formula; symmetry; functional; remark; result
amorphous indium-arsenic-sulfur (18 at.% In, 44 at.% As and 38 at.% S); -; r2SCAN+rVV10; a learned potential made the glass; "density 4.379 g/cm³; Young's modulus 32.283 GPa; mean coordination 3.233; mean bond length 2.509 Å; formation energy -0.222 eV/atom"
BaIn2F8; C2/m; r2SCAN shifted to the HSE06 gap; -; "refractive index at 589 nm (at 34° from c) 1.58; refractive index at 589 nm (at 25° from a) 1.59; refractive index at 589 nm (along b) 1.60"
YInSe2; R3m; rVV10; -; hole mass (harmonic mean over directions) 0.236 m_e
C₁₇H₁₂F₁₂N₁₂; I4̄; r2SCAN+rVV10; -; "energy above hull 316 meV/atom; cohesive energy 4.76 eV/atom; density 1.88 g/cm³"